According to DFT (r2SCAN), Ga2Si2O7 in #14 (T/K = 600) has a lattice thermal conductivity within one 100 nm grain (a) of 3.6 W/(m K), a lattice thermal conductivity within one 100 nm grain (b) of 3.6 W/(m K) and a lattice thermal conductivity within one 100 nm grain (c) of 3.3 W/(m K).

According to N12-SX, Ga5AlN3As3 in #156 has a theoretical band gap of 0.00 eV.

At the r2SCAN+U level, MnTiO4 in I-4m2 shows a quadrupole coupling size (Ti) of 3.21 MHz and a highest NQR line (Ti) of 0.688 MHz.

According to DFT-PBEsol, LaYCu2O2Te2 in #99 has an energy of formation of -1.88 eV/atom.